{"formula": "Ta3Hf2Sb4", "sg": "No. 8", "xc": "DFT-PBEsol", "theoretical band gap [eV]": 0.00}
{"formula": "PtSiAs", "sg": "No. 61", "xc": "DFT-r2SCAN", "volume [Å³/atom]": 17.2}
{"formula": "Ni2La5Si", "sg": "No. 140", "xc": "DFT-r2SCAN", "plasma frequency [eV]": 2.39, "rms Fermi velocity [×10⁵ m/s]": 2.95, "resistivity times mean free path [×10⁻¹⁶ Ω m²]": 27.2, "lowest plasma frequency [eV]": 1.63, "highest plasma frequency [eV]": 2.69, "resistivity times mean free path along best axis [×10⁻¹⁶ Ω m²]": 22.4}
{"formula": "β′-MoO3", "case": "+6.75% [010]/[001] shear strain", "xc": "DFT-r2SCAN", "mean distance to the nearest neighbour [Å]": 1.756, "shortest distance from Mo to its first shell of neighbours [Å]": 1.718, "longest distance from Mo to its first shell of neighbours [Å]": 2.300}
{"formula": "Rb2TeSe2", "sg": "Cmc21", "case": "(010) surface, ending in Te over 2 Se, from the bulk band edges", "xc": "DFT-HSE06", "surface ionization energy [eV]": 4.92}
{"formula": "Bi2AgMgBa", "sg": "No. 119", "xc": "r²SCAN+rVV10", "elastic constant (C11) [GPa]": 62.5, "elastic constant (C12) [GPa]": 28.5, "elastic constant (C13) [GPa]": 36.5, "elastic constant (C33) [GPa]": 55.7, "elastic constant (C44) [GPa]": 11.4, "elastic constant (C66) [GPa]": 16.1}
{"formula": "BeCaAsH", "sg": "No. 166", "xc": "DFT-r2SCAN", "electron density of states mass [m_e]": 1.1, "effective density of conduction states at 300 K [per cm³]": 2.9e+19, "distance to the next conduction band [eV]": 1.23, "hole mass [m_e]": 0.44, "hole density of states mass [m_e]": 1.1, "effective density of valence states at 300 K [per cm³]": 2.7e+19}
{"formula": "MnSeO4", "sg": "Cmcm", "case": "Mn 2p core level, reference: ferromagnetic MnP, in space group 62", "xc": "DFT-r2SCAN", "initial state part of the shift [eV]": -2.20}
{"formula": "Ga4Pt3Sr", "sg": "No. 123", "xc": "DFT-r2SCAN", "formation energy [eV/atom]": -0.79}
{"formula": "Bi4RuI2", "sg": "No. 87", "xc": "r²SCAN+rVV10", "rms displacement at 298 K (Ru, c) [Å]": 0.092, "rms displacement at 298 K (Ru, perpendicular to c) [Å]": 0.137, "rms displacement at 298 K (Bi, c) [Å]": 0.127, "rms displacement at 298 K (Bi, perpendicular to c) [Å]": 0.152, "rms displacement at 298 K (I, c) [Å]": 0.225, "rms displacement at 298 K (I, perpendicular to c) [Å]": 0.172}
{"formula": "ZnPt4Ni3", "sg": "No. 139", "xc": "DFT-r2SCAN", "permittivity at 633 nm (ε1)": -10, "permittivity at 633 nm (ε2)": 23}
{"formula": "SrAl2As2O7", "sg": "R32", "xc": "DFT-r2SCAN", "remark": "without LO-TO splitting", "highest zone-center phonon [cm-1]": 1054}
{"formula": "Co2K6O5", "sg": "No. 136", "xc": "DFT-HSE06", "sizes of the largest moments within atomic spheres (Co) [μB]": 2.39, "sizes of the largest moments within atomic spheres (O) [μB]": 0.16}
{"formula": "FeRh2Sr2", "sg": "No. 71", "xc": "PET-OMat-S (machine-learned potential)", "remark": "not the ground state", "bulk modulus [GPa]": 61}
{"formula": "InTeS", "sg": "No. 63", "case": "4.5 GPa", "xc": "HISS", "lowest optical phonon at the zone centre (negative if imaginary) [cm⁻¹]": -40.64}
{"formula": "Sn3YBa4O12", "sg": "No. 229", "xc": "DFT-r2SCAN", "absorption of a small sphere in water (400 to 700 nm) [μm²/μm³]": 0.36, "absorption of a small sphere in water (700 to 1350 nm) [μm²/μm³]": 2.1}